Mg$_2$Mn$_3$TiS$_8$ (C2/m, no. 12) by r²SCAN -> magnetisation μ$_{0M}$ 0.15 T, spin polarization at the Fermi level 15 %
RbMn$_5$S$_8$ (P1, no. 1) by r²SCAN -> magnetisation μ$_{0M}$ 0.17 T
Sr$_8$P$_5$ (C2/m, no. 12) by r2SCAN+rVV10 -> magnetisation μ$_{0M}$ 0.020 T, spin polarization at the Fermi level 59 %
CsTl$_2$U$_3$Se$_8$ (Cm, no. 8) by r2SCAN+rVV10 -> magnetisation μ$_{0M}$ 0.12 T, spin polarization at the Fermi level 100 %